We ran PBEsol on BaCrSb2 (space group I4/mmm) and found that its unit cell volume is 457.4 Å³ and its number of atoms in the cell is 16. When EuRu<sub>4</sub>P<sub>12</sub> (space group Im-3) is calculated with MACE-MPA-0 (machine-learned potential), the volume of the conventional unit cell (34 atoms) is 532.1 Å³. When BaCuF4 (space group P4/mbm) is calculated with WC, the volume of the unit cell (12 atoms) is 194.2 Å³. We ran r²SCAN on aluminum monotelluride (space group P6<sub>3</sub>/mmc) and found that its unit cell volume is 261.8 Å³ and its number of formula units Z is 4. We ran r²SCAN on LaGaSi<sub>2</sub> (space group P-3m1) and found that its volume of the conventional unit cell is 173.2 Å³ and its number of atoms in the cell is 8. We ran r²SCAN on La<sub>2</sub>Co (space group R-3m) and found that its unit cell volume (hexagonal axes) is 266.0 Å³ and its number of formula units Z is 3. We ran r²SCAN+rVV10 on Ta<sub>3</sub>CoTe (space group P4/nmm) and found that its unit cell volume is 187.3 Å³ and its number of formula units Z is 2. We ran PBEsol on In2AlP2As (space group P3m1) and found that its volume of the conventional unit cell (Z = 1) is 147.2 Å³. We ran PET-OMat-S (machine-learned potential) on Ni<sub>5</sub>AuIn<sub>2</sub> (space group I4/mmm) and found that its conventional cell volume is 223.5 Å³ and its number of formula units Z is 2. When LuCuS<sub>2</sub> (space group P6<sub>3</sub>/mmc) is calculated with r²SCAN, the unit-cell volume is 191.4 Å³ and the number of formula units Z is 2. When NiAs-type scandium monotelluride is calculated with r²SCAN, the volume of the unit cell is 102.7 Å³, the number of atoms in the cell is 4 and the volume per atom is 25.68 Å³. We ran PBEsol on Ca<sub>2</sub>In<sub>2</sub>I<sub>3</sub>Cl<sub>3</sub> (space group Cm) and found that its volume of the conventional unit cell is 652.9 Å³ and its number of formula units Z is 2. We ran r²SCAN on Sc<sub>2</sub>CrO<sub>6</sub> (space group C2/c) and found that its unit cell volume is 404.3 Å³, its number of formula units Z is 4 and its volume per atom is 11.23 Å³. We ran r²SCAN on RuCuZn<sub>2</sub> (space group Fm-3m) and found that its unit cell volume (16 atoms) is 205.9 Å³ and its volume per atom is 12.87 Å³. When RuIrCu2Zn4 (space group P4/mmm) is calculated with r²SCAN, the cell volume is 103.9 Å³ and the number of atoms in the cell is 8. We ran HSE03 on Ni<sub>8</sub>SnGe (space group C2/m) and found that its volume of the unit cell is 255.3 Å³ and its number of atoms in the cell is 20.